Computed values

compound; space group; method; result
tetragonal ScNi₄As₂; P4₂/mnm; DFT (r2SCAN); volume of the conventional unit cell (14 atoms) 184.2 Å³
monoclinic RbCr₃O₈; C2/m; r2SCAN+U; "unit-cell volume 374.4 Å³; number of formula units Z 2"